DFT results

Formula  Space group  Functional  Result
HfSn2Zr2  P4/mbm  DFT-r2SCAN  DOS at the Fermi level (SOC included) 0.70 per eV per atom
Pt2Se3Ta  P21/m  r2SCAN+rVV10  DOS at the Fermi level (SOC included) 0.37 per eV per atom
ScPt2Ga  P63/mmc  DFT-r2SCAN  DOS at the Fermi level (SOC included) 0.56 per eV per atom
AuCuSb3  P-6c2  DFT-r2SCAN  DOS at the Fermi level (SOC included) 0.41 per eV per atom
Ir3MgNb2  P4/mmm  DFT-r2SCAN  DOS at the Fermi level (SOC included) 0.77 per eV per atom; SOC-corrected cohesive energy 6.14 eV per atom
PtTa2Ti  Ama2  DFT-r2SCAN  DOS at the Fermi level (SOC included) 0.46 per eV per atom; SOC-corrected cohesive energy 6.80 eV per atom
Hf4In5Rh2  P2/m  DFT-r2SCAN  DOS at the Fermi level (SOC included) 0.38 per eV per atom
Ba3CuPt8  R3m  DFT-r2SCAN  DOS at the Fermi level (SOC included) 0.60 per eV per atom
Sb2ScZr3  I4mm  DFT-r2SCAN  DOS at the Fermi level (SOC included) 0.92 per eV per atom
Pd3PtSe8  R-3m  r2SCAN+rVV10  DOS at the Fermi level (SOC included) 0.19 per eV per atom
Cl6O2Os2Tl  C2/m  r2SCAN+rVV10  DOS at the Fermi level (SOC included) 0.36 per eV per atom
AuCu2GeS4  I-42m  DFT-r2SCAN  DOS at the Fermi level (SOC included) 0.70 per eV per atom